Sn2In6Mg3 (P1, No. 1) / r2SCAN meta-GGA / Fermi-level density of states g(EF) in the presence of SOC: 0.42 per eV per atom
Cs2Th(PO4)2 (I41/amd) / r2SCAN meta-GGA / formation energy: -2.93 eV/atom
Sc5Co4Zn (P4/mmm) / r2SCAN meta-GGA / Sc 3d contribution to N(EF) in states per eV per Sc atom: 0.39 / Co 3d contribution to N(EF) in states per eV per Co atom: 0.15 / Zn 3d contribution to N(EF) in states per eV per Zn atom: 0.013
IrRhFe6 (P4/mmm, No. 123) / r2SCAN meta-GGA / C_abs/V of a small sphere in water (400–700 nm): 14 μm²/μm³ / C_abs/V of a small sphere in water (700–1350 nm): 4.5 μm²/μm³
AgBSe2 (C2/m) / r2SCAN+rVV10 / energy above the hull (EAH): 124 meV/atom / cohesive energy Ec: 3.77 eV/atom / theoretical density: 4.77 g/cm^3
Na3Nd2HoSe6 (C2/m) / r2SCAN+rVV10 (remark: 4f levels left out) / energy above the hull (EAH): 4 meV/atom / theoretical density: 5.27 g/cm^3
Ga3OCl5 (P-1, No. 2) / r2SCAN+rVV10 / average volume per atom: 26.4 Å3/atom
Cr2PdTe4 (I41/amd, No. 141), titanium substitutional on chromium (Ti_Cr), site fraction 1/8 / MACE-MPA-0 (machine-learned potential) / ΔE_sub: -1.01 eV
(11-20)-oriented Sb3AsTe6 surface (R3m, No. 160) / r2SCAN meta-GGA / molecular CH4 adsorption energy (DFT, r2SCAN): -0.09 eV
NiK4P2 (R-3m, No. 166), constrained to the K4PtP2 lattice / r2SCAN meta-GGA / net magnetization: 0.29 μ_B/atom
AuPt2PdMg4 (R-3m, No. 166) / r2SCAN meta-GGA / stiffness coefficient c11: 184 GPa / stiffness coefficient c12: 90.9 GPa / stiffness coefficient c13: 67.7 GPa / stiffness coefficient c33: 207 GPa / stiffness coefficient c44: 23.4 GPa / stiffness coefficient c14: -33.2 GPa
ordered In0.75Al0.25P0.75As0.25 (Amm2, No. 38), (010)-plane biaxial strain: +1.2% / DFT (PBEsol) / lowest ω_opt(Γ) (< 0 if imaginary): 50.66 cm^-1